Simulation summary

RbK2PuO5 (Immm) by r²SCAN+U -> modulus of the potassium nuclear quadrupole coupling e²Qq/h 3.83 MHz, highest nuclear quadrupole resonance frequency of potassium 1.94 MHz
Cs2LiIrBr6 (P-3m1) by r²SCAN+rVV10 -> modulus of the lithium nuclear quadrupole coupling e²Qq/h 0.014 MHz, highest nuclear quadrupole resonance frequency of lithium 0.007 MHz, principal component of the electric field gradient at the bromine site 40.0 ×10²¹ V/m², EFG asymmetry parameter η at the Br site 0.12, modulus of the bromine nuclear quadrupole coupling e²Qq/h 299 MHz, highest nuclear quadrupole resonance frequency of bromine 150 MHz